r2SCAN+U run on monoclinic BaCuOsO5 (No. 15) finished: zz component of the Ba electric-field-gradient tensor in its principal axis system = 13.2 ×10²¹ V/m², η of the EFG at Ba = 0.61, absolute value of eQV_zz/h at the barium nucleus = 75.3 MHz, position of the highest-frequency peak in the barium NQR spectrum = 39.9 MHz, zz component of the Cu electric-field-gradient tensor in its principal axis system = -2.21 ×10²¹ V/m², η of the EFG at Cu = 0.08
r2SCAN run on SrIr2Zn (R-3m) finished: zz component of the Sr electric-field-gradient tensor in its principal axis system = -12.6 ×10²¹ V/m², η of the EFG at Sr = 0.00, absolute value of eQV_zz/h at the strontium nucleus = 92.9 MHz, position of the highest-frequency peak in the strontium NQR spectrum = 15.5 MHz, zz component of the Zn electric-field-gradient tensor in its principal axis system = 11.6 ×10²¹ V/m², η of the EFG at Zn = 0.00
r2SCAN run on monoclinic Na3LiZr2O6 (No. 12) finished: zz component of the Li electric-field-gradient tensor in its principal axis system = 0.034 ×10²¹ V/m², η of the EFG at Li = 0.04, absolute value of eQV_zz/h at the lithium nucleus = 0.033 MHz, position of the highest-frequency peak in the lithium NQR spectrum = 0.016 MHz, zz component of the Zr electric-field-gradient tensor in its principal axis system = 4.30 ×10²¹ V/m², η of the EFG at Zr = 0.07
r2SCAN+rVV10 run on Y2SbTe (R3m) finished: zz component of the Sb electric-field-gradient tensor in its principal axis system = 2.57 ×10²¹ V/m², η of the EFG at Sb = 0.00, absolute value of eQV_zz/h at the antimony nucleus = 33.8 MHz, position of the highest-frequency peak in the antimony NQR spectrum = 10.1 MHz, zz component of the Te electric-field-gradient tensor in its principal axis system = 0.90 ×10²¹ V/m², η of the EFG at Te = 0.00
r2SCAN+U run on triclinic BaCu3V2O8(OH)2 (No. 2) finished: zz component of the Ba electric-field-gradient tensor in its principal axis system = -18.7 ×10²¹ V/m², η of the EFG at Ba = 0.10, absolute value of eQV_zz/h at the barium nucleus = 107 MHz, position of the highest-frequency peak in the barium NQR spectrum = 53.5 MHz, zz component of the V electric-field-gradient tensor in its principal axis system = -1.17 ×10²¹ V/m², η of the EFG at V = 0.55
r2SCAN+rVV10 run on orthorhombic RbCeAuTe3 (No. 63) finished: zz component of the Rb electric-field-gradient tensor in its principal axis system = 0.61 ×10²¹ V/m², η of the EFG at Rb = 0.76, absolute value of eQV_zz/h at the rubidium nucleus = 1.98 MHz, position of the highest-frequency peak in the rubidium NQR spectrum = 1.08 MHz
r2SCAN run on orthorhombic Lu3O4Br (No. 63) finished: zz component of the Br electric-field-gradient tensor in its principal axis system = -9.60 ×10²¹ V/m², η of the EFG at Br = 0.48, absolute value of eQV_zz/h at the bromine nucleus = 71.6 MHz, position of the highest-frequency peak in the bromine NQR spectrum = 37.1 MHz
r2SCAN run on HfZr3BN3 (Pm-3m) finished: zz component of the N electric-field-gradient tensor in its principal axis system = 1.24 ×10²¹ V/m², η of the EFG at N = 0.00, absolute value of eQV_zz/h at the nitrogen nucleus = 0.615 MHz, position of the highest-frequency peak in the nitrogen NQR spectrum = 0.461 MHz
r2SCAN run on trigonal Mn4Au2CN (No. 164) finished: zz component of the C electric-field-gradient tensor in its principal axis system = -0.63 ×10²¹ V/m², zz component of the N electric-field-gradient tensor in its principal axis system = -0.62 ×10²¹ V/m², absolute value of eQV_zz/h at the nitrogen nucleus = 0.304 MHz, position of the highest-frequency peak in the nitrogen NQR spectrum = 0.264 MHz
r2SCAN run on orthorhombic ScNb2Ru5B2 (No. 65) finished: zz component of the Sc electric-field-gradient tensor in its principal axis system = -1.74 ×10²¹ V/m², η of the EFG at Sc = 0.80, absolute value of eQV_zz/h at the scandium nucleus = 9.27 MHz, position of the highest-frequency peak in the scandium NQR spectrum = 1.85 MHz
r2SCAN+U+rVV10 run on monoclinic C6H10CoO6 (No. 15) finished: zz component of the Co electric-field-gradient tensor in its principal axis system = 9.96 ×10²¹ V/m², η of the EFG at Co = 0.63, absolute value of eQV_zz/h at the cobalt nucleus = 101 MHz, position of the highest-frequency peak in the cobalt NQR spectrum = 20.8 MHz
r2SCAN run on monoclinic La2Ir2Si2C (No. 12) finished: zz component of the C electric-field-gradient tensor in its principal axis system = -3.08 ×10²¹ V/m²
r2SCAN run on rhombohedral TlCd2NpO6 (No. 146) finished: zz component of the Tl electric-field-gradient tensor in its principal axis system = 8.47 ×10²¹ V/m², η of the EFG at Tl = 0.00
r2SCAN run on rhombohedral YSc3Au4 (No. 166) finished: zz component of the Y electric-field-gradient tensor in its principal axis system = -2.45 ×10²¹ V/m², η of the EFG at Y = 0.00
r2SCAN run on hexagonal YNi3AuB (No. 191) finished: zz component of the Ni electric-field-gradient tensor in its principal axis system = 2.10 ×10²¹ V/m², η of the EFG at Ni = 0.95, absolute value of eQV_zz/h at the nickel nucleus = 8.23 MHz, position of the highest-frequency peak in the nickel NQR spectrum = 4.69 MHz, η of the EFG at B = 0.00
r2SCAN run on rhombohedral YZr2Zn9 (No. 166) finished: zz component of the Y electric-field-gradient tensor in its principal axis system = -1.01 ×10²¹ V/m², η of the EFG at Y = 0.00, zz component of the Zr electric-field-gradient tensor in its principal axis system = 1.79 ×10²¹ V/m², η of the EFG at Zr = 0.00, absolute value of eQV_zz/h at the zirconium nucleus = 7.61 MHz, position of the highest-frequency peak in the zirconium NQR spectrum = 2.28 MHz
r2SCAN+U run on trigonal YFePoO6 (No. 163) finished: zz component of the O electric-field-gradient tensor in its principal axis system = 10.7 ×10²¹ V/m², η of the EFG at O = 0.58, absolute value of eQV_zz/h at the oxygen nucleus = 6.60 MHz, position of the highest-frequency peak in the oxygen NQR spectrum = 1.87 MHz
r2SCAN+rVV10 run on Tc2Cl8F (C2/m) finished: zz component of the Tc electric-field-gradient tensor in its principal axis system = -10.5 ×10²¹ V/m², η of the EFG at Tc = 0.43, absolute value of eQV_zz/h at the technetium nucleus = 32.9 MHz, position of the highest-frequency peak in the technetium NQR spectrum = 5.40 MHz, zz component of the F electric-field-gradient tensor in its principal axis system = 17.3 ×10²¹ V/m², η of the EFG at F = 0.22
r2SCAN run on tetragonal NaAg2US4 (No. 119) finished: zz component of the Na electric-field-gradient tensor in its principal axis system = 0.35 ×10²¹ V/m², η of the EFG at Na = 0.00, absolute value of eQV_zz/h at the sodium nucleus = 0.880 MHz, position of the highest-frequency peak in the sodium NQR spectrum = 0.440 MHz
r2SCAN run on monoclinic K4(H6TeO6)(P4O12)·2H2O (No. 15) finished: zz component of the Te electric-field-gradient tensor in its principal axis system = 5.62 ×10²¹ V/m², η of the EFG at Te = 0.75
r2SCAN run on tetragonal TaMn3Rh4 (No. 123) finished: zz component of the Ta electric-field-gradient tensor in its principal axis system = -0.01 ×10²¹ V/m², zz component of the Rh electric-field-gradient tensor in its principal axis system = 3.10 ×10²¹ V/m², η of the EFG at Rh = 0.78
r2SCAN run on Sc2Ru5SiB2 (P4/mbm) finished: zz component of the Sc electric-field-gradient tensor in its principal axis system = -3.17 ×10²¹ V/m², η of the EFG at Sc = 0.73, absolute value of eQV_zz/h at the scandium nucleus = 16.8 MHz, position of the highest-frequency peak in the scandium NQR spectrum = 3.40 MHz, zz component of the Si electric-field-gradient tensor in its principal axis system = 2.88 ×10²¹ V/m², η of the EFG at Si = 0.00
r2SCAN run on orthorhombic BaSrAuGeSi2 (No. 69) finished: zz component of the Si electric-field-gradient tensor in its principal axis system = 1.70 ×10²¹ V/m²
r2SCAN run on monoclinic Li5ReO5 (No. 12) finished: zz component of the Re electric-field-gradient tensor in its principal axis system = -16.5 ×10²¹ V/m², η of the EFG at Re = 0.38, absolute value of eQV_zz/h at the rhenium nucleus = 776 MHz, position of the highest-frequency peak in the rhenium NQR spectrum = 227 MHz
r2SCAN run on orthorhombic CoPt3 (No. 47) finished: zz component of the Co electric-field-gradient tensor in its principal axis system = -5.72 ×10²¹ V/m², absolute value of eQV_zz/h at the cobalt nucleus = 58.1 MHz, position of the highest-frequency peak in the cobalt NQR spectrum = 12.4 MHz
r2SCAN+rVV10 run on CsGaAsH (P3m1) finished: zz component of the Cs electric-field-gradient tensor in its principal axis system = -9.43 ×10²¹ V/m², η of the EFG at Cs = 0.00, absolute value of eQV_zz/h at the cesium nucleus = 0.782 MHz, position of the highest-frequency peak in the cesium NQR spectrum = 0.168 MHz, zz component of the Ga electric-field-gradient tensor in its principal axis system = -4.12 ×10²¹ V/m², η of the EFG at Ga = 0.00
r2SCAN run on Hf2Pt3Zn2 (C2/m) finished: zz component of the Hf electric-field-gradient tensor in its principal axis system = 22.3 ×10²¹ V/m², η of the EFG at Hf = 0.11, absolute value of eQV_zz/h at the hafnium nucleus = 1816 MHz, position of the highest-frequency peak in the hafnium NQR spectrum = 389 MHz, zz component of the Zn electric-field-gradient tensor in its principal axis system = -5.87 ×10²¹ V/m², η of the EFG at Zn = 0.10
r2SCAN run on monoclinic CsZnH3 (No. 14) finished: zz component of the Cs electric-field-gradient tensor in its principal axis system = -4.23 ×10²¹ V/m², η of the EFG at Cs = 0.70, absolute value of eQV_zz/h at the cesium nucleus = 0.351 MHz, position of the highest-frequency peak in the cesium NQR spectrum = 0.071 MHz, zz component of the Zn electric-field-gradient tensor in its principal axis system = 10.6 ×10²¹ V/m², η of the EFG at Zn = 0.72
r2SCAN+rVV10 run on triclinic TlInGe2Br8 (No. 2) finished: zz component of the Tl electric-field-gradient tensor in its principal axis system = -11.0 ×10²¹ V/m², η of the EFG at Tl = 0.42, zz component of the In electric-field-gradient tensor in its principal axis system = -11.2 ×10²¹ V/m², η of the EFG at In = 0.13, absolute value of eQV_zz/h at the indium nucleus = 210 MHz, position of the highest-frequency peak in the indium NQR spectrum = 34.9 MHz
r2SCAN run on tetragonal Rh2AgGa2 (No. 127) finished: zz component of the Rh electric-field-gradient tensor in its principal axis system = -7.70 ×10²¹ V/m², η of the EFG at Rh = 0.11, zz component of the Ag electric-field-gradient tensor in its principal axis system = 2.20 ×10²¹ V/m², η of the EFG at Ag = 0.00, zz component of the Ga electric-field-gradient tensor in its principal axis system = -4.13 ×10²¹ V/m², η of the EFG at Ga = 0.58
r2SCAN run on orthorhombic Ni2AuSn (No. 59) finished: zz component of the Ni electric-field-gradient tensor in its principal axis system = -0.42 ×10²¹ V/m², η of the EFG at Ni = 0.50, absolute value of eQV_zz/h at the nickel nucleus = 1.63 MHz, position of the highest-frequency peak in the nickel NQR spectrum = 0.848 MHz, zz component of the Sn electric-field-gradient tensor in its principal axis system = 1.47 ×10²¹ V/m², η of the EFG at Sn = 0.42
r2SCAN+U+rVV10 run on triclinic Fe(CO3)(O2) (No. 1) finished: zz component of the Fe electric-field-gradient tensor in its principal axis system = -4.86 ×10²¹ V/m², η of the EFG at Fe = 0.56, zz component of the C electric-field-gradient tensor in its principal axis system = 2.74 ×10²¹ V/m², η of the EFG at C = 0.34